According to HSE06 with r2SCAN's spin-orbit shift, 1L-MoSeTe/1L-PdSe2 has a computed bandgap of the bottom layer of 2.25 eV and a computed bandgap of the top layer of 1.59 eV. According to HSE06 with r2SCAN's spin-orbit shift, In2Se3-tet on Sb2Te3 has a computed bandgap of the bottom layer of 0.718 eV and a computed bandgap of the top layer of 1.50 eV. At the HSE06 with r2SCAN's spin-orbit shift level, WSeS on ZrSSe shows a computed bandgap of the bottom layer of 1.376 eV and a computed bandgap of the top layer of 1.904 eV. At the HSE06 with r2SCAN's spin-orbit shift level, 1L-PtSe2/1L-ZnPS3 shows a computed bandgap of the bottom layer of 3.430 eV and a computed bandgap of the top layer of 1.741 eV.